Simulation summary

DFT-HSE06 predicts that Ga3AlTe4 in Pm-3m has a cell volume per atom of 25 Å³ per atom.
DFT-r2SCAN predicts that InZn4Ba5 in P4/mmm has a daylight transmission at 10 nm thickness of 34 %, a spectral width of the indefinite-permittivity range of 0.00 eV and an absorptive part ε_2 of the interband dielectric function averaged from 800 to 2500 nm of 26.
r²SCAN+rVV10 predicts that the random-alloy phase of ZnIn2Se3Te in I-4 has a ΔE_mix of 11.4 meV per atom, a regular solution parameter Ω of 0.106 eV per shared site, a calculated density of 5.50 g/cm3 and an excess volume relative to Vegard's law of 0.4 %.
DFT-r2SCAN gives Sn3InY2 in Cmmm a spectral width of the indefinite-permittivity range of 0.00 eV and an absorptive part ε_2 of the interband dielectric function averaged from 800 to 2500 nm of 44.
HSE06 + SOC gives free carriers (electrons) in SrGeWO6 in P312 a thermoelectric power at 300 K and a carrier density of 1e+18 cm⁻³ of -506 μV K⁻¹, a thermoelectric power at 300 K and a carrier density of 1e+19 cm⁻³ of -310 μV K⁻¹, a thermoelectric power at 300 K and a carrier density of 1e+20 cm⁻³ of -137 μV K⁻¹ and a thermoelectric power at 300 K and a carrier density of 1e+21 cm⁻³ of -34 μV K⁻¹.
DFT-r2SCAN gives InPtEu in Pnma a size of the In NMR quadrupolar coupling C_Q of 161 MHz and a highest nuclear quadrupole resonance frequency of indium of 26.6 MHz.
DFT-r2SCAN gives the (212) surface of Pd2CuSn in P4/mmm a surface energy per unit area of 1.1 J/m^2.
r²SCAN+rVV10 gives BiPd2La2 in P4/mbm a R(450 nm) of 47 %, a R(550 nm) of 45 %, a R(633 nm) of 49 % and a R(650 nm) of 49 %.